Simulation summary

compound  space group  theory  average interlayer distance d [Å]
ordered In0.25Ga0.75Se0.5S0.5  Pm  PBE+D3(BJ)  7.982